Simulation summary

crystal, space group, functional, result
Ti₆TaMoGe₄, No. 12, r2SCAN, volume of the conventional unit cell (24 atoms) 377.8 Å³; volume per atom 15.74 Å³
Ba₂SbCl, No. 166, rSCAN, volume of the conventional unit cell (hexagonal axes) 481.7 Å³; number of formula units Z 3
CaScB₄, No. 191, BEEF-vdW, volume of the conventional unit cell 66.31 Å³; number of formula units Z 1
Ba₃In₂O₅Se, No. 123, HSE12s, volume of the conventional unit cell 205.7 Å³; number of atoms in the cell 11; volume per atom 18.70 Å³
MnFeRu₄SnSb, No. 123, r2SCAN, volume of the conventional unit cell 118.7 Å³; number of atoms in the cell 8; volume per atom 14.84 Å³
CuI, P-3m1, r2SCAN+D3(BJ), volume of the conventional unit cell 104.5 Å³; number of atoms in the cell 4; volume per atom 26.13 Å³
B2 TiAl, Pm-3m, LDA, volume of the conventional unit cell (2 atoms) 30.41 Å³
Sc₂Pb, No. 194, r2SCAN, volume of the conventional unit cell (6 atoms) 140.2 Å³; volume per atom 23.37 Å³
Be₃ZnO₄, No. 121, MACE-MPA-0 (machine-learned potential), volume of the conventional unit cell (Z = 2) 130.8 Å³
ilmenite-type lithium tantalate, -, SevenNet-l3i5 (machine-learned potential), volume of the conventional unit cell (hexagonal axes) 348.5 Å³; number of formula units Z 6
In2MoO6, P-31m, PBEsol, volume of the conventional unit cell (Z = 1) 106.4 Å³
La2OSeF2, R-3m, r2SCAN, volume of the conventional unit cell (hexagonal axes) 664.6 Å³; number of formula units Z 6
ordered Si₀.₈₇₅Ge₀.₁₂₅, No. 215, GFN1-xTB (tight binding), volume of the conventional unit cell 178.3 Å³; number of atoms in the cell 8
Lu₃ScO₆, No. 148, r2SCAN, volume of the conventional unit cell (hexagonal axes) 809.6 Å³; number of atoms in the cell 60
Ti₂TaCu₃, No. 65, PET-MAD-S 1.6 (machine-learned potential), volume of the conventional unit cell 169.8 Å³; number of atoms in the cell 12
tin monophosphide, No. 166, rev-vdW-DF2, "volume of the conventional unit cell (hexagonal axes, 12 atoms) 322.9 Å³"